Computed values

Compound  Symmetry  expt.  Method  Remark  K/G  P-wave velocity VP [km/s]  Transverse speed of sound [km/s]  Average sound velocity [km/s]  TD [K]  Minimum lattice thermal conductivity [W/(m K)]
Hf2IrPd  C2/m, #12  -  r2SCAN  metallic, and in good metals electrons carry most of the heat  4.07  3.84  1.65  1.86  211  0.57
C4H8B8N2  C2/c, #15  -  r2SCAN+rVV10  -  1.61  3.72  2.17  2.41  333  0.97
Ga2Te3  I4_1md, #109  Ga2Te3 (zinc-blende, F-43m): Debye temperature = 245 K (polycrystal, from elastic constants, sound velocities)  r2SCAN+rVV10  -  1.63  2.80  1.63  1.81  165  0.32
C9H24Cl2N2O  P-1, #2  -  r2SCAN+rVV10  -  2.91  3.93  1.91  2.14  309  1.0
BaGe2IrPd  I-4m2, #119  -  r2SCAN  metallic, and in good metals electrons carry most of the heat  2.26  3.49  1.84  2.06  218  0.51
AlCo2Zr2  Immm, #71  -  r2SCAN  metallic, and in good metals electrons carry most of the heat  2.79  5.50  2.71  3.04  360  0.96
C3H5AgOS2  P21/c  -  r2SCAN+rVV10  -  2.04  3.02  1.64  1.83  240  0.68
Zr2Ni2Si3  Cmcm  -  r2SCAN  metallic, and in good metals electrons carry most of the heat  1.70  7.03  4.04  4.48  545  1.4
InSc2Ti  Cmcm, #63  -  r2SCAN  metallic, and in good metals electrons carry most of the heat  1.78  5.18  2.94  3.26  348  0.79
AgBa4O  Cmcm, #63  -  r2SCAN  metallic, and in good metals electrons carry most of the heat  1.94  2.19  1.21  1.35  113  0.20
Cu2Ge2Ho  I4/mmm, #139  -  r2SCAN  metallic, and in good metals electrons carry most of the heat  1.84  4.71  2.65  2.94  345  0.86
AlHf6Sn2  P-62m, #189  -  r2SCAN  metallic, and in good metals electrons carry most of the heat  1.84  4.26  2.39  2.66  285  0.65
Al12LaPd6  R-3m, #166  -  r2SCAN  metallic, and in good metals electrons carry most of the heat  2.32  5.66  2.96  3.31  383  0.97
Ca2CuPt  P2_1/m, #11  -  r2SCAN  metallic, and in good metals electrons carry most of the heat  1.99  3.83  2.10  2.34  245  0.55
HInO2  P2_13, #198  -  r2SCAN  -  2.03  6.32  3.44  3.84  539  1.6
AlHf6Mo  I4/mmm, #139  -  r2SCAN  metallic, and in good metals electrons carry most of the heat  2.08  4.05  2.19  2.45  267  0.63